Simulation summary

1. MnFe4Co2Pd (I4/mmm, No. 139): MACE-MPA-0 (machine-learned potential) unit cell volume 196.5 Å³, number of formula units Z 2
2. La2GaTe (R-3m): optB88-vdW volume of the conventional unit cell (hexagonal axes) 396.5 Å³, number of atoms in the cell 12
3. Sn3GeSe4 (Pm, No. 6): rev-vdW-DF2 cell volume V 210.4 Å³, number of atoms in the cell 8, volume per atom 26.30 Å³
4. NiTlS (C2/m): r2SCAN unit cell volume 253.1 Å³, number of atoms in the cell 12
5. Ni6Cu2Zn (Fmmm, No. 69): PBEsol volume of the conventional unit cell 388.4 Å³, number of formula units Z 4, volume per atom 10.79 Å³
6. Sc2SbSe (Pmmn): r2SCAN volume of the conventional unit cell (8 atoms) 187.0 Å³
7. Ba3ZrNb2O9 (P4/mmm, No. 123): MACE-MPA-0 (machine-learned potential) unit cell volume (15 atoms) 220.3 Å³
8. InGaZrBr6 (P-31c, No. 163): r2SCAN+rVV10 unit cell volume (18 atoms) 614.0 Å³, volume per atom 34.11 Å³
9. NbV2O6 (Amm2, No. 38): r2SCAN+U unit-cell volume 385.2 Å³, number of formula units Z 4
10. RbPt2S3 (R-3m, No. 166): PBEsol cell volume (hexagonal axes, Z = 6) 863.0 Å³
11. Ba3Sr4Ca4 (C2/m, No. 12): r2SCAN cell volume V (22 atoms) 1157 Å³, volume per atom 52.58 Å³
12. InGaNAs (P3m1, No. 156): LDA conventional cell volume (Z = 1) 72.32 Å³
13. Ga2Al2As3Sb (Pm, No. 6): r2SCAN unit cell volume 194.3 Å³, number of formula units Z 1, volume per atom 24.29 Å³
14. Sn3C5 (P-43m, No. 215): PET-OMAD-S (machine-learned potential) unit cell volume 102.0 Å³, number of atoms in the cell 8
15. HfMnZn2 (R-3m, No. 166): r2SCAN cell volume V (hexagonal axes, 36 atoms) 569.5 Å³, volume per atom 15.82 Å³
16. CZTS (C2, No. 5): HSE06 cell volume 323.1 Å³, number of atoms in the cell 16, volume per atom 20.20 Å³
17. rock-salt tin monoselenide: r2SCAN+rVV10 conventional cell volume (Z = 4) 214.1 Å³
18. Ca2Co3Au (R-3m, No. 166): MACE-MPA-0 (machine-learned potential) unit cell volume (hexagonal axes, 18 atoms) 306.8 Å³, volume per atom 17.05 Å³
19. SrB2O3F2 (P321, No. 150): HSE06 unit cell volume 78.40 Å³, number of formula units Z 1
20. diniobium nitride (P-3m1, No. 164): r2SCAN unit-cell volume (Z = 1) 41.07 Å³
21. HfAlSi (P3212, No. 153): PBEsol volume of the unit cell 153.0 Å³, number of atoms in the cell 9
22. A15 Ti3Ir (Pm-3n, No. 223): revPBE unit-cell volume 128.2 Å³, number of formula units Z 2
23. Li2UN2 (P-3m1): PBEsol unit-cell volume 56.43 Å³, number of formula units Z 1
24. Sc7C2Bi3 (Cmmm, No. 65): r2SCAN cell volume V (Z = 2) 488.2 Å³